At the r2SCAN level, CaSnO3 (Cmcm) (at 600 K) shows a lattice thermal conductivity within one 100 nm grain (a) of 7.3 W/(m K), a lattice thermal conductivity within one 100 nm grain (b) of 2.8 W/(m K) and a lattice thermal conductivity within one 100 nm grain (c) of 4.9 W/(m K).
According to r²SCAN+rVV10, ordered Y₂Te₀.₅Se₂.₅ (C2/m) (at T = 600 K) has a lattice thermal conductivity within one 100 nm grain (a) of 1.1 W/(m K), a lattice thermal conductivity within one 100 nm grain (b) of 2.0 W/(m K) and a lattice thermal conductivity within one 100 nm grain (c) of 0.87 W/(m K).
At the r2SCAN level, SnAl₂O₄ (Ama2) (at T = 300 K) shows a lattice thermal conductivity within one 100 nm grain (a) of 3.2 W/(m K), a lattice thermal conductivity within one 100 nm grain (b) of 4.1 W/(m K) and a lattice thermal conductivity within one 100 nm grain (c) of 3.7 W/(m K).
According to r2SCAN, La2AgP2O (C2/m) (at 300 K) has a lattice thermal conductivity within one 100 nm grain (a) of 1.2 W/(m K), a lattice thermal conductivity within one 100 nm grain (b) of 3.2 W/(m K) and a lattice thermal conductivity within one 100 nm grain (c) of 1.5 W/(m K).
At the r2SCAN level, Pd₃NiS₄ (P4₂/m) (at T = 300 K) shows a lattice thermal conductivity within one 100 nm grain (a) of 9.9 W/(m K), a lattice thermal conductivity within one 100 nm grain (b) of 9.9 W/(m K) and a lattice thermal conductivity within one 100 nm grain (c) of 7.1 W/(m K).
At the r2SCAN level, wurtzite-derived manganese germanium nitride (at T = 600 K) shows a lattice thermal conductivity within one 100 nm grain (a) of 9.2 W/(m K), a lattice thermal conductivity within one 100 nm grain (b) of 8.2 W/(m K) and a lattice thermal conductivity within one 100 nm grain (c) of 9.9 W/(m K).
At the r²SCAN+U level, FeYTeO₆ (P3̄1c) (at T = 300 K) shows a lattice thermal conductivity within one 100 nm grain (a) of 6.2 W/(m K), a lattice thermal conductivity within one 100 nm grain (b) of 6.2 W/(m K) and a lattice thermal conductivity within one 100 nm grain (c) of 5.3 W/(m K).
According to r2SCAN, Sr₂CuH₂Se₄O₁₂ (P1̄) (at T = 300 K) has a lattice thermal conductivity within one 100 nm grain (a) of 2.0 W/(m K), a lattice thermal conductivity within one 100 nm grain (b) of 1.5 W/(m K) and a lattice thermal conductivity within one 100 nm grain (c) of 1.3 W/(m K).
According to r2SCAN, Cr₃Cu₂GeS₈ (R3̄m) (at T = 600 K) (remark: metallic, and in good metals electrons carry most of the heat; the lattice part leaves out scattering by electrons, so may be too high) has a lattice thermal conductivity within one 100 nm grain (a) of 3.2 W/(m K), a lattice thermal conductivity within one 100 nm grain (b) of 3.2 W/(m K) and a lattice thermal conductivity within one 100 nm grain (c) of 3.1 W/(m K).
According to r²SCAN+rVV10, AgP₁₅ (P1̄) (at T = 300 K) has a lattice thermal conductivity within one 100 nm grain (a) of 1.6 W/(m K), a lattice thermal conductivity within one 100 nm grain (b) of 3.3 W/(m K) and a lattice thermal conductivity within one 100 nm grain (c) of 0.94 W/(m K).
According to r2SCAN, MgTa2O6 (P321) (at 300 K) has a lattice thermal conductivity within one 100 nm grain (a) of 3.4 W/(m K), a lattice thermal conductivity within one 100 nm grain (b) of 3.4 W/(m K) and a lattice thermal conductivity within one 100 nm grain (c) of 5.6 W/(m K).
According to r2SCAN, SnSmF₇ (P2₁/c) (at T = 300 K) has a lattice thermal conductivity within one 100 nm grain (a) of 1.6 W/(m K), a lattice thermal conductivity within one 100 nm grain (b) of 1.8 W/(m K) and a lattice thermal conductivity within one 100 nm grain (c) of 1.8 W/(m K).
According to r²SCAN+rVV10, InSmBa₃S₆ (R3̄c) (at T = 600 K) has a lattice thermal conductivity within one 100 nm grain (a) of 0.77 W/(m K), a lattice thermal conductivity within one 100 nm grain (b) of 0.77 W/(m K) and a lattice thermal conductivity within one 100 nm grain (c) of 1.1 W/(m K).
At the r2SCAN level, TaIrMgO₆ (P4₂nm) (at T = 600 K) shows a lattice thermal conductivity within one 100 nm grain (a) of 3.4 W/(m K), a lattice thermal conductivity within one 100 nm grain (b) of 3.4 W/(m K) and a lattice thermal conductivity within one 100 nm grain (c) of 3.0 W/(m K).
According to r2SCAN, hexagonal C40 titanium disilicide (at T = 600 K) (remark: metallic, and in good metals electrons carry most of the heat; by r2SCAN, their part is 54 W/(m K) at 300 K; the lattice part leaves out scattering by electrons, so may be too high) has a lattice thermal conductivity within one 100 nm grain (a) of 7.2 W/(m K), a lattice thermal conductivity within one 100 nm grain (b) of 7.2 W/(m K) and a lattice thermal conductivity within one 100 nm grain (c) of 8.1 W/(m K).
At the r²SCAN+rVV10 level, InGeTe₃ (R3̄) (at T = 600 K) shows a lattice thermal conductivity within one 100 nm grain (a) of 0.95 W/(m K), a lattice thermal conductivity within one 100 nm grain (b) of 0.95 W/(m K) and a lattice thermal conductivity within one 100 nm grain (c) of 0.26 W/(m K).
According to r2SCAN, AuAsO₄ (C2/c) (at T = 600 K) has a lattice thermal conductivity within one 100 nm grain (a) of 3.9 W/(m K), a lattice thermal conductivity within one 100 nm grain (b) of 1.4 W/(m K) and a lattice thermal conductivity within one 100 nm grain (c) of 3.6 W/(m K).
At the r²SCAN+U level, TiNiF₆ (R3̄) (at T = 600 K) shows a lattice thermal conductivity within one 100 nm grain (a) of 2.6 W/(m K), a lattice thermal conductivity within one 100 nm grain (b) of 2.6 W/(m K) and a lattice thermal conductivity within one 100 nm grain (c) of 3.5 W/(m K).
At the r2SCAN level, PtMgLa₂O₆ (R3̄) (at T = 300 K) shows a lattice thermal conductivity within one 100 nm grain (a) of 1.6 W/(m K), a lattice thermal conductivity within one 100 nm grain (b) of 1.6 W/(m K) and a lattice thermal conductivity within one 100 nm grain (c) of 1.8 W/(m K).
At the r²SCAN+rVV10 level, CaSr₂S₃ (Immm) (at T = 300 K) shows a lattice thermal conductivity within one 100 nm grain (a) of 6.1 W/(m K), a lattice thermal conductivity within one 100 nm grain (b) of 5.5 W/(m K) and a lattice thermal conductivity within one 100 nm grain (c) of 3.9 W/(m K).
According to r²SCAN+rVV10, Sr4BiSbO (I4mm) (at 300 K) has a lattice thermal conductivity within one 100 nm grain (a) of 1.8 W/(m K), a lattice thermal conductivity within one 100 nm grain (b) of 1.8 W/(m K) and a lattice thermal conductivity within one 100 nm grain (c) of 0.75 W/(m K).
At the r2SCAN level, Sm₂OS₂ (P2₁/c) (at T = 300 K) shows a lattice thermal conductivity within one 100 nm grain (a) of 2.1 W/(m K), a lattice thermal conductivity within one 100 nm grain (b) of 2.7 W/(m K) and a lattice thermal conductivity within one 100 nm grain (c) of 2.4 W/(m K).
According to r2SCAN, monoclinic zinc molybdate (at T = 300 K) has a lattice thermal conductivity within one 100 nm grain (a) of 3.1 W/(m K), a lattice thermal conductivity within one 100 nm grain (b) of 1.6 W/(m K) and a lattice thermal conductivity within one 100 nm grain (c) of 4.6 W/(m K).
At the r²SCAN+rVV10 level, Ca₂GeBr₆ (P3̄1m) (at T = 300 K) shows a lattice thermal conductivity within one 100 nm grain (a) of 1.5 W/(m K), a lattice thermal conductivity within one 100 nm grain (b) of 1.5 W/(m K) and a lattice thermal conductivity within one 100 nm grain (c) of 0.41 W/(m K).
According to r²SCAN+U, NiTa₂O₆ (nickel tantalate) (P321) (at T = 600 K) has a lattice thermal conductivity within one 100 nm grain (a) of 2.5 W/(m K), a lattice thermal conductivity within one 100 nm grain (b) of 2.5 W/(m K) and a lattice thermal conductivity within one 100 nm grain (c) of 3.6 W/(m K).
At the r2SCAN level, Cd3(BO3)2 (Pnnm) (at 300 K) shows a lattice thermal conductivity within one 100 nm grain (a) of 2.5 W/(m K), a lattice thermal conductivity within one 100 nm grain (b) of 2.6 W/(m K) and a lattice thermal conductivity within one 100 nm grain (c) of 2.1 W/(m K).
At the r²SCAN+U level, SrNi₂P₂O₈ (P1̄) (at T = 600 K) shows a lattice thermal conductivity within one 100 nm grain (a) of 1.5 W/(m K), a lattice thermal conductivity within one 100 nm grain (b) of 1.2 W/(m K) and a lattice thermal conductivity within one 100 nm grain (c) of 1.2 W/(m K).
According to r²SCAN+U, La₂CoMnO₆ (lanthanum cobalt manganite) (P2₁/c) (at T = 300 K) has a lattice thermal conductivity within one 100 nm grain (a) of 3.2 W/(m K), a lattice thermal conductivity within one 100 nm grain (b) of 3.0 W/(m K) and a lattice thermal conductivity within one 100 nm grain (c) of 3.0 W/(m K).
According to r2SCAN, MgZr2O5 (Cmcm) (at 600 K) has a lattice thermal conductivity within one 100 nm grain (a) of 3.8 W/(m K), a lattice thermal conductivity within one 100 nm grain (b) of 2.9 W/(m K) and a lattice thermal conductivity within one 100 nm grain (c) of 3.0 W/(m K).
According to r2SCAN, Er₂CuS₂O₁₄Te₂ (P1̄) (at T = 300 K) has a lattice thermal conductivity within one 100 nm grain (a) of 2.2 W/(m K), a lattice thermal conductivity within one 100 nm grain (b) of 1.5 W/(m K) and a lattice thermal conductivity within one 100 nm grain (c) of 1.5 W/(m K).
At the r2SCAN level, β-tin tetraborate (at T = 300 K) shows a lattice thermal conductivity within one 100 nm grain (a) of 3.3 W/(m K), a lattice thermal conductivity within one 100 nm grain (b) of 6.6 W/(m K) and a lattice thermal conductivity within one 100 nm grain (c) of 6.0 W/(m K).
According to r²SCAN+rVV10, Y2MgTe4 (C2/m) (at 300 K) has a lattice thermal conductivity within one 100 nm grain (a) of 1.2 W/(m K), a lattice thermal conductivity within one 100 nm grain (b) of 2.2 W/(m K) and a lattice thermal conductivity within one 100 nm grain (c) of 1.5 W/(m K).